First-principles data

We ran r2SCAN+rVV10 on trigonal TlCaAsCl6 [P312, trigonal] and found that its Tl-site V_zz is -1.88 ×10²¹ V/m², its η of the EFG at Tl is 0.00, its Ca-site V_zz is 0.89 ×10²¹ V/m², its η of the EFG at Ca is 0.00, its magnitude of C_Q(Ca) is 0.876 MHz and its Ca NQR frequency ν_NQR (highest line) is 0.188 MHz.
We ran r2SCAN+rVV10 on tetragonal Ca5Bi3F [I4/mcm, tetragonal] and found that its NN Ca–F separation is 2.33 Å and its NN Ca–Bi separation is 3.10 Å.
We ran r²SCAN on tetragonal ScCr2Ge2 [I4/mmm, tetragonal] and found that its cell parameter a is 3.909 Å, its c is 11.02 Å, its ρ is 5.806 g/cm3, its average nearest-neighbour interatomic distance is 2.557 Å, its smallest first-neighbour distance of scandium is 3.011 Å and its longest Sc bond length in the first coordination shell is 3.377 Å.
When monoclinic Cs2TaNiS4 [C2/c, monoclinic] is calculated with r2SCAN+rVV10, the modulus of rigidity (G) is 9 GPa and the E is 23 GPa.
We ran HSE06 on a random alloy of Sb1.5Y0.5S3 [Pnma] and found that its calculated E_g (with SOC) is 2.07 eV.
When orthorhombic perovskite ScAlO3 is calculated with r2SCAN+rVV10, the rigidity modulus μ of the isotropic aggregate is 134 GPa, the isotropic modulus of elasticity E is 338 GPa, the effective isotropic Poisson ratio is 0.258, the elastic constant C11 is 466 GPa, the elastic constant C12 is 162 GPa and the elastic constant C13 is 144 GPa. In the lab, ScAlO3 (Pnma) shows a shear modulus of 140 GPa (perovskite, isotropic aggregate value).
We ran r²SCAN on tetragonal ScRh4ZnIn2 [P4/mmm, tetragonal] and found that its plasma frequency is 3.63 eV, its root mean square (RMS) electron velocity on the Fermi surface is 6.81 ×10⁵ m/s, its ρ_0 × λ is 27.7 ×10⁻¹⁶ Ω m², its minimum plasma frequency is 3.56 eV, its Drude plasma energy (maximum over directions) is 3.66 eV and its best-axis ρλ is 27.5 ×10⁻¹⁶ Ω m².
We ran r²SCAN on monoclinic In2Mg [C2/m, monoclinic] and found that its volume per atom is 24.0 A^3/atom.
We ran r²SCAN on tetragonal Co2NiPt [P4/mmm, tetragonal] and found that its Fermi-level density of states g(E_F) in the presence of SOC is 0.69 per eV per atom and its cohesive energy including spin-orbit coupling is 4.84 eV atom⁻¹.
When Sm on the Pt site in tetragonal BaSm2PtO5 [P4/mbm] is calculated with r2SCAN with HSE06 band edges (remark: 4f levels left out), the (+1/0) donor level above the valence band is 2.70 eV and the (+1/0) donor level below the conduction band is 1.20 eV.
When tetragonal NbPd2Pt5 [I4/mmm, tetragonal] is calculated with r²SCAN, the volume-normalized absorption cross section of a small nanosphere in water (400–700 nm) is 11 μm²/μm³ and the volume-normalized absorption cross section of a small nanosphere in water (700–1350 nm) is 2.6 μm²/μm³.
We ran r²SCAN on monoclinic UO2(HSO4)2 [P21/c, monoclinic] and found that its volume per atom is 13.6 A^3/atom.